{"compound": "Bi1 Mn1 O5 V1", "space_group": "P-1", "method": "derived from displacements and Berry phases for the dielectric response (r²SCAN+U)", "lowest polar phonon frequency [cm^-1]": 102}